Simulation summary

Calculations on Ca2Si (Fm-3m) with LDA yield a unit cell volume (Z = 4) of 345.0 Å³ and a volume per atom of 28.75 Å³.
With r2SCAN, we obtain for PbTeO3 (P41) a unit cell volume of 345.2 Å³ and a number of atoms in the cell of 20.
With r2SCAN, we obtain for PdNa2H6 (Fm-3m, #225) a unit cell volume of 384.1 Å³, a number of formula units Z of 4 and a volume per atom of 10.67 Å³.
Calculations on TiHfAg4Se6 (P3, #143) with r2SCAN+rVV10 yield a unit cell volume of 277.4 Å³ and a number of formula units Z of 1.
With r2SCAN, we obtain for TaTiB2 (Amm2, #38) a unit cell volume of 86.96 Å³, a number of atoms in the cell of 8 and a volume per atom of 10.87 Å³.
With PBE, we obtain for double perovskite strontium nickel molybdate (I4/m, #87) a unit cell volume of 247.4 Å³, a number of atoms in the cell of 20 and a volume per atom of 12.37 Å³.
Calculations on α-silicon nitride (P31c, #159) with GFN1-xTB (tight binding) yield a unit cell volume (Z = 4) of 320.0 Å³.
With PBE0, we obtain for B1 beryllium oxide a unit cell volume (8 atoms) of 47.08 Å³.
Calculations on Si7Ge2Sn5 (R3m, #160) with PBEsol yield a unit cell volume (hexagonal axes, Z = 3) of 1062 Å³.
With MS-PBEl, we obtain for TiNi2Al3 (P4/mmm) a unit cell volume of 79.94 Å³ and a number of atoms in the cell of 6.
With r2SCAN, we obtain for V2GeC (P63/mmc, #194) a unit cell volume (Z = 2) of 93.92 Å³ and a volume per atom of 11.74 Å³.
Calculations on ScTaC2 (Pmmn) with PBEsol yield a unit cell volume of 91.63 Å³ and a number of formula units Z of 2.
With rVV10, we obtain for La2SnI2 (R-3m) a unit cell volume (hexagonal axes) of 606.3 Å³, a number of atoms in the cell of 15 and a volume per atom of 40.42 Å³.
Calculations on SnRhY4Ge4 (C2/m, #12) with r2SCAN yield a unit cell volume of 867.2 Å³ and a number of formula units Z of 4.
Calculations on Fe4Mo (I4/m, #87) with EAM (force field) yield a unit cell volume of 124.1 Å³ and a number of atoms in the cell of 10.
Calculations on Hf2MgB6 (P6/mmm, #191) with TPSS yield a unit cell volume (Z = 1) of 87.69 Å³.
With LDA, we obtain for Ga2Ni (P4/mmm, #123) a unit cell volume (3 atoms) of 43.00 Å³.
Calculations on ZrTe2 (C2/m) with LDA yield a unit cell volume (18 atoms) of 505.5 Å³.
With LDA, we obtain for HfTiTe4 (I-4m2) a unit cell volume of 325.9 Å³ and a number of formula units Z of 2.
With r2SCAN, we obtain for Ba5In6 (P-6m2) a unit cell volume of 408.1 Å³, a number of atoms in the cell of 11 and a volume per atom of 37.10 Å³.
Calculations on RuTiO4 (Cmmm, #65) with CHGNet 0.3.0 (machine-learned potential) yield a unit cell volume (12 atoms) of 131.6 Å³.
Calculations on Zn2SrP2 (P-3m1, #164) with LAK yield a unit cell volume of 105.9 Å³ and a number of atoms in the cell of 5.
With PBEsol, we obtain for VTi5C6 (C2/m, #12) a unit cell volume of 233.2 Å³, a number of atoms in the cell of 24 and a volume per atom of 9.715 Å³.
Calculations on Mo2VC2 (R-3m, #166) with PBEsol yield a unit cell volume (hexagonal axes) of 162.2 Å³ and a number of atoms in the cell of 15.